formula & symmetry & system & functional & remark & result \\
\hline
polar orthorhombic hafnium(IV) oxide & Pca2$_{1}$, no. 29 & defect pair of Ta substituting for Hf and Si substituting for Hf & PBE0 & some electrons of Si_Hf–Ta_Hf(-6) may be the host's own; Si_Hf–Ta_Hf(-6) may not be converged; the host may rearrange around Si_Hf–Ta_Hf(-6); some electrons of Ta_Hf(-4) may be the host's own & binding energy of the complex for (Si$_{Hf}$-Ta$_{Hf}$)$^{6-}$ from Si$_{Hf}^{2-}$ + Ta$_{Hf}^{4-}$ (positive = bound) -0.71 eV \\
GaN (gallium mononitride) & - & defect pair of Ge substituting for Ga and B substituting for Ga & hybrid DFT (HSE06) & - & binding energy of the complex for Fermi energy at the valence band edge (positive = bound) -0.08 eV; binding energy of the complex for Fermi energy at mid-gap (positive = bound) -0.04 eV; binding energy of the complex for Fermi energy at the conduction band edge (positive = bound) -0.03 eV; binding energy of the complex for neutral pair from neutral constituents (positive = bound) -0.03 eV \\
rutile SnO2 & P42/mnm & Sb on Sn's site next to Sb on Sn's site & PBE0 & - & binding energy of the complex for (Sb$_{Sn}$-Sb$_{Sn}$)$^{2+}$ from Sb$_{Sn}^{+}$ + Sb$_{Sn}^{+}$ (positive = bound) -0.37 eV \\
InGaZnO$_{4}$ (indium gallium zinc oxide) & P2/m, no. 10 & defect pair of Si substituting for Ga and Al substituting for Zn, chemically ordered alloy & hybrid DFT (HSE06) & - & binding energy of the complex for (Al$_{Zn}$-Si$_{Ga}$)$^{2+}$ from Al$_{Zn}^{+}$ + Si$_{Ga}^{+}$ (positive = bound) -0.24 eV \\
wurtzite ZnO & P63mc & Mg on Zn's site next to S on O's site & hybrid DFT (HSE06) & the host may rearrange around S_O(+2) & binding energy of the complex for Fermi energy at the valence band edge (positive = bound) -0.34 eV \\
hexagonal lanthanum sesquioxide & - & defect pair of Sr substituting for La and Si substituting for La & hybrid DFT (HSE06) & the host may rearrange around Si_La–Sr_La(+2); the host may rearrange around Sr_La(+1) & binding energy of the complex for Fermi level at the host's own trapped hole's level (positive = bound) 0.84 eV \\
cubic yttrium sesquioxide & Ia-3, no. 206 & defect pair of an O vacancy defect and N substituting for O & hybrid DFT (HSE06) & N_O–v_O(+5) may not be converged & binding energy of the complex for (N$_{O}$-Vac$_{O}$)$^{5+}$ from N$_{O}^{3+}$ + Vac$_{O}^{2+}$ (positive = bound) -1.26 eV \\
alpha-aluminum(III) oxide & - & defect pair of an Al vacancy defect and N substituting for O & DFT (r2SCAN) & N_O–v_Al(-4) may not be converged; N_O–v_Al can rearrange into a lower defect; v_Al can rearrange into a lower defect & binding energy of the complex for (N$_{O}$-Vac$_{Al}$)$^{4-}$ from N$_{O}^{-}$ + Vac$_{Al}^{3-}$ (positive = bound) -1.21 eV \\